Crystal  Symmetry  Method  Result
BaCuGa3  I4mm  PET-OMat-S (machine-learned potential)  unit cell volume (Z = 2) 219.8 Å³; volume per atom 21.98 Å³
TiAuGa2  P4/mmm  BLYP  volume of the conventional unit cell 69.68 Å³; number of formula units Z 1
TlInGe2Br8  P-1  r2SCAN+rVV10  volume of the conventional unit cell 379.3 Å³; number of atoms in the cell 12
Cs3NaCa2F9  P-3m1  r2SCAN meta-GGA  cell volume V (15 atoms) 277.3 Å³; volume per atom 18.49 Å³
PdPtGe2  Pmn2_1  DFT (PBEsol)  unit cell volume (8 atoms) 128.1 Å³
Hf2TiN3  P-3m1  DFT (PBEsol)  unit cell volume 64.46 Å³; number of atoms in the cell 6; volume per atom 10.74 Å³
Ag3PO4  Pmn21  r2SCAN meta-GGA  unit cell volume 225.1 Å³; number of formula units Z 2
Sc3HfZr  C2/m  r2SCAN meta-GGA  cell volume (Z = 4) 478.0 Å³